Calculated properties

r2SCAN predicts that CsLiN2H4S2O6 (P-1) has a molar heat capacity at constant volume at 50 K of 70 J/(mol K), a molar heat capacity at constant volume at 100 K of 112 J/(mol K), a molar heat capacity at constant volume at 200 K of 173 J/(mol K), a molar heat capacity at constant volume at 298 K of 219 J/(mol K), a molar heat capacity at constant volume at 600 K of 301 J/(mol K) and a molar heat capacity at constant volume at 1000 K of 342 J/(mol K). r2SCAN predicts that Lu6Ge4O17 (P2/c) has a molar heat capacity at constant volume at 50 K of 97 J/(mol K), a molar heat capacity at constant volume at 100 K of 235 J/(mol K), a molar heat capacity at constant volume at 200 K of 413 J/(mol K), a molar heat capacity at constant volume at 298 K of 508 J/(mol K), a molar heat capacity at constant volume at 600 K of 618 J/(mol K) and a molar heat capacity at constant volume at 1000 K of 653 J/(mol K). r2SCAN predicts that BaPbSi2O6 (Cmcm) has a molar heat capacity at constant volume at 50 K of 49 J/(mol K), a molar heat capacity at constant volume at 100 K of 91 J/(mol K), a molar heat capacity at constant volume at 200 K of 145 J/(mol K), a molar heat capacity at constant volume at 298 K of 177 J/(mol K), a molar heat capacity at constant volume at 600 K of 222 J/(mol K) and a molar heat capacity at constant volume at 1000 K of 238 J/(mol K). r2SCAN predicts that BaMgO2 (P3121) has a molar heat capacity at constant volume at 50 K of 18.4 J/(mol K), a molar heat capacity at constant volume at 100 K of 40.4 J/(mol K), a molar heat capacity at constant volume at 200 K of 68.4 J/(mol K), a molar heat capacity at constant volume at 298 K of 82.0 J/(mol K), a molar heat capacity at constant volume at 600 K of 94.4 J/(mol K) and a molar heat capacity at constant volume at 1000 K of 97.6 J/(mol K). r2SCAN gives La2BiCuS5 (Pnma) a molar heat capacity at constant volume at 50 K of 73.8 J/(mol K), a molar heat capacity at constant volume at 100 K of 144.0 J/(mol K), a molar heat capacity at constant volume at 200 K of 196.2 J/(mol K), a molar heat capacity at constant volume at 298 K of 210.6 J/(mol K), a molar heat capacity at constant volume at 600 K of 221.4 J/(mol K) and a molar heat capacity at constant volume at 1000 K of 223.2 J/(mol K). r2SCAN gives CuScS2 (C2/m) a molar heat capacity at constant volume at 50 K of 20.8 J/(mol K), a molar heat capacity at constant volume at 100 K of 51.6 J/(mol K), a molar heat capacity at constant volume at 200 K of 81.2 J/(mol K), a molar heat capacity at constant volume at 298 K of 90.4 J/(mol K), a molar heat capacity at constant volume at 600 K of 97.2 J/(mol K) and a molar heat capacity at constant volume at 1000 K of 98.8 J/(mol K). r2SCAN predicts that MgPd2Sn (Fm-3m) has a molar heat capacity at constant volume at 50 K of 42.0 J/(mol K), a molar heat capacity at constant volume at 100 K of 72.4 J/(mol K), a molar heat capacity at constant volume at 200 K of 90.8 J/(mol K), a molar heat capacity at constant volume at 298 K of 95.6 J/(mol K), a molar heat capacity at constant volume at 600 K of 98.8 J/(mol K) and a molar heat capacity at constant volume at 1000 K of 99.2 J/(mol K). r2SCAN predicts that NiIn2S4 (Imma) has a molar heat capacity at constant volume at 50 K of 41.3 J/(mol K), a molar heat capacity at constant volume at 100 K of 94.5 J/(mol K), a molar heat capacity at constant volume at 200 K of 144.2 J/(mol K), a molar heat capacity at constant volume at 298 K of 159.6 J/(mol K), a molar heat capacity at constant volume at 600 K of 170.8 J/(mol K) and a molar heat capacity at constant volume at 1000 K of 172.9 J/(mol K). r2SCAN gives SrMgB2O5 (P21/c) a molar heat capacity at constant volume at 50 K of 20.7 J/(mol K), a molar heat capacity at constant volume at 100 K of 58.5 J/(mol K), a molar heat capacity at constant volume at 200 K of 109.8 J/(mol K), a molar heat capacity at constant volume at 298 K of 141.3 J/(mol K), a molar heat capacity at constant volume at 600 K of 189.0 J/(mol K) and a molar heat capacity at constant volume at 1000 K of 208.8 J/(mol K). r2SCAN+rVV10 predicts that CuAlP2S6 (R3) has a molar heat capacity at constant volume at 50 K of 43 J/(mol K), a molar heat capacity at constant volume at 100 K of 105 J/(mol K), a molar heat capacity at constant volume at 200 K of 178 J/(mol K), a molar heat capacity at constant volume at 298 K of 209 J/(mol K), a molar heat capacity at constant volume at 600 K of 238 J/(mol K) and a molar heat capacity at constant volume at 1000 K of 245 J/(mol K). r2SCAN predicts that AgHg2BS4 (Pmn21) has a molar heat capacity at constant volume at 50 K of 69.6 J/(mol K), a molar heat capacity at constant volume at 100 K of 108.8 J/(mol K), a molar heat capacity at constant volume at 200 K of 154.4 J/(mol K), a molar heat capacity at constant volume at 298 K of 174.4 J/(mol K), a molar heat capacity at constant volume at 600 K of 192.0 J/(mol K) and a molar heat capacity at constant volume at 1000 K of 196.8 J/(mol K). r2SCAN predicts that AlSiCN (P3m1) has a molar heat capacity at constant volume at 50 K of 1.2 J/(mol K), a molar heat capacity at constant volume at 100 K of 10.0 J/(mol K), a molar heat capacity at constant volume at 200 K of 35.6 J/(mol K), a molar heat capacity at constant volume at 298 K of 56.4 J/(mol K), a molar heat capacity at constant volume at 600 K of 84.4 J/(mol K) and a molar heat capacity at constant volume at 1000 K of 93.6 J/(mol K).